DFT results

When ZrTi3O8 (Pm) (-1.2% uniaxial strain along [010]) is calculated with SG4, the electron effective mass is 3.70 electron masses.

We ran HSE06 with spin-orbit coupling where it matters, over all directions on InAsSe3 (#160) and found that its electron effective mass is 0.21 electron masses.

When In3Ga2N5 (#44) is calculated with DFT-r2SCAN, the electron effective mass is 0.06 electron masses.

We ran r2SCAN+rVV10 on Na2CeGeSe4 (#10) and found that its electron effective mass is 22.00 electron masses.

When Tm5(BO3)2F9 (#15) is calculated with DFT-r2SCAN, the electron effective mass is 0.95 electron masses.

We ran DFT-HSE06 on Rb2GeClBr5 (#107) (cell parameters taken from Cs2GeClBr5) and found that its electron effective mass is 0.52 electron masses.

We ran DFT-r2SCAN on Cs2KNpF6 (#166) and found that its electron effective mass is 0.51 electron masses.

We ran DFT (LDA) on zinc aluminate spinel and found that its electron effective mass is 0.35 electron masses.

We ran DFT-r2SCAN on CaBiAsO6 (#149) and found that its electron effective mass is 0.45 electron masses.

We ran DFT-r2SCAN on monoclinic potassium tetrafluoroargentate(II) and found that its electron effective mass is 16.00 electron masses.

When BiMnSe2I (#12) is calculated with r2SCAN+rVV10, the electron effective mass is 0.41 electron masses.

We ran r2SCAN+rVV10 on Rb2HoBiS4 (#10) and found that its electron effective mass is 0.45 electron masses.